- Y₂Au₆Si₃ (space group P6̄2m): DFT-r2SCAN yttrium 4d density of states at the Fermi energy per eV per yttrium atom 0.56, gold 5d density of states at the Fermi energy per eV per gold atom 0.10, silicon 3p density of states at the Fermi energy per eV per silicon atom 0.40
- Tl₂HgGeTe₄ (space group I4̄2m): r2SCAN+rVV10 lattice vibrational free energy at 50 K 12 meV atom⁻¹, lattice vibrational free energy at 200 K -38 meV atom⁻¹, lattice vibrational free energy at 298 K -89 meV atom⁻¹, lattice vibrational free energy at 600 K -288 meV atom⁻¹, lattice vibrational free energy at 1000 K -613 meV atom⁻¹
- Hf₂CrPd₉ (space group P4/mmm): DFT-r2SCAN DOS(EF) (with SOC) 0.41 per eV per atom
- ordered Ta₀.₂Nb₀.₈Mo (space group P4/mmm), (110) facet, 4.5 Å thick: DFT-r2SCAN density of states N(E) averaged over approximately EF ± 0.2 eV 1.320 states/eV per atom
- GaAl3N4 (space group P-43m), N vacancy: DD-RSH-CAM transition level ε(3+/2+) measured from the VBM 1.12 eV, transition level ε(3+/2+) measured down from the CBM 4.37 eV, transition level ε(2+/+) measured from the VBM 1.38 eV, transition level ε(2+/+) measured down from the CBM 4.11 eV, transition level ε(+/0) measured from the VBM 4.52 eV, transition level ε(+/0) measured down from the CBM 0.97 eV
- YAlO3 (space group Pnma), Al vacancy: r2SCAN with HSE06 band edges ZPL energy for electron capture by the -2 charge state 5.52 eV, mean energy of the phonons coupled to electron capture by a center of charge -2 60 meV, peak emission energy Eem for electron capture at charge -2 (if radiative) 4.41 eV
- InCr(BO3)2 (space group R-3): r2SCAN+U elastic stiffness C15 -3.2 GPa
- film of ZnGa₂O₄(100) on hexagonal CuAlO₂(101̄0): r2SCAN+rVV10 with HSE06 band edges VBO (ZnGa₂O₄ relative to CuAlO₂) -2.44 eV, CBO (ZnGa₂O₄ relative to CuAlO₂) -1.52 eV
- BaCu2Al5 (space group Immm): DFT-r2SCAN average QTAIM charge of Ba 1.13 e, average QTAIM charge of Cu -2.59 e, average QTAIM charge of Al 0.81 e
- C (space group Fd-3m): DFT-r2SCAN maximum phonon frequency 1345 cm⁻¹, mean phonon frequency 987 cm⁻¹, ΘD from the first moment of the phonon DOS 1893 K, largest frequency gap in the phonon band structure 0 cm⁻¹, phonon zero-point energy EZP 183.5 meV atom⁻¹, cV(298 K) 0.502 J/(g K); vs observed: Debye temperature = 2230 K (diamond)
- Mg5SSe4 (space group I4/mmm): DFT-PBEsol hole effective mass (harmonic mean over directions) 0.374 m_0
- Cs₄BeSb₂ (space group R3̄m): MACE-MPA-0 (machine-learned potential) minimum optical phonon frequency ω_min at the Γ point (imaginary modes negative) 26.89 cm⁻¹